Simulation summary

When PdBi (Cmcm) is calculated with r²SCAN, the magnetic moment per formula unit is 0.00 μB. We ran r²SCAN on LiAg2VO4 (I-42m) and found that its total spin moment is 0.00 μB per formula unit. When Ca$_5$Ir$_9$Si$_4$ (R$\bar{3}$m) is calculated with r²SCAN, the net magnetic moment is 0.00 μB per formula unit. When ZrTiB$_4$ (Pbam) is calculated with r²SCAN, the magnetic moment per formula unit is 0.00 μB. We ran r²SCAN on NiAs-type PtBi and found that its total magnetic moment per formula unit is 0.00 Bohr magnetons. We ran PBEsol on V$_2$Mn$_3$CoGa$_2$ (R3m) and found that its total magnetization is 1.85 μB per formula unit. We ran PBE+U on Li$_4$Mn$_3$NiO$_8$ (C2/m) (remark: another spin order may be lower) and found that its magnetic moment per formula unit is 13.01 μB. We ran r²SCAN on CuCo(CO$_3$)$_2$ (P2$_1$/c) and found that its net magnetic moment is 0.00 μB/formula unit. We ran r²SCAN on La$_3$TlC (Pm$\bar{3}$m) and found that its net magnetic moment is 0.00 μB/formula unit. We ran r²SCAN on NaAgGa2O4 (I-4) and found that its total magnetic moment is 0.00 μB/formula unit. When Y$_2$ZrO$_5$ (P2$_1$/m) is calculated with r²SCAN, the total spin moment is 0.00 μB per formula unit. We ran r²SCAN on P2O5 (Fdd2) and found that its total spin moment is 0.00 μB/formula unit. We ran HSE06 on NiPbF$_6$ (R$\bar{3}$) (remark: other calculations of this phase find no net moment) and found that its total magnetic moment per formula unit is 2.0 Bohr magnetons. We ran HSEsol on In31PSe32S16 (Cm) and found that its net magnetic moment is 0.00 μB/formula unit. We ran r²SCAN on Nb$_9$B$_2$N$_8$ (P$\bar{6}$m2) and found that its magnetic moment per formula unit is 0.00 μB. When pseudocubic Si3P4 (P-43m) is calculated with r²SCAN+rVV10, the net moment per formula unit is 0.00 μB. When CsRbLiPO$_4$ (Pnma) is calculated with r²SCAN, the magnetic moment is 0.00 μB/formula unit. We ran r²SCAN on InPb$_2$Bi$_2$ (I4/mmm) and found that its magnetic moment is 0.00 μB/formula unit. When Ag2MgGeSe2S2 (C2) is calculated with r²SCAN, the net moment per formula unit is 0.00 μB. When Ru$_3$ZnGaAl (P4mm) is calculated with r²SCAN, the magnetic moment per formula unit is 0.00 μB. When TiVO4 (Pmc21) is calculated with HSEsol (remark: other calculations of this phase find no net moment), the total magnetic moment is 1.00 μB/formula unit. We ran r²SCAN+rVV10 on Sn$_2$SiO$_4$ (R$\bar{3}$) and found that its net moment is 0.00 μB/formula unit. When La$_2$Si$_2$Sb (R$\bar{3}$m) is calculated with r²SCAN, the magnetic moment per formula unit is 0.00 μB. We ran r²SCAN on monoclinic Ta$_6$S and found that its magnetic moment is 0.00 μB per formula unit. When La$_3$PtSi$_2$ (Pnma) is calculated with r²SCAN, the magnetic moment is 0.86 μB/formula unit. We ran WC on FeCo$_2$NiPd (P1) (remark: another spin order may be lower) and found that its total spin moment per formula unit is 7.02 μB. When Y$_2$FeGa$_6$ (Fm$\bar{3}$m) is calculated with PBE, the net magnetic moment is 1.64 μB/formula unit. We ran r²SCAN+U+rVV10 on CsNaFe2I8 (P-3) and found that its total magnetic moment per formula unit is 0.00 μB. We ran r²SCAN on Mo$_2$NiB$_2$ (Immm) and found that its total spin moment per formula unit is 0.00 μB. We ran r²SCAN+U on Cu$_6$Mn$_9$O$_{20}$ (P$\bar{1}$) (remark: the magnetic order is undecided) and found that its magnetic moment per formula unit is 29.00 μB. When W$_3$Re$_3$Si$_2$N$_6$ (P3m1) is calculated with r²SCAN, the magnetic moment is 0.00 μB per formula unit. We ran r²SCAN on Ti$_2$O (I4$_1$/amd) and found that its total magnetic moment per formula unit is 0.00 Bohr magnetons.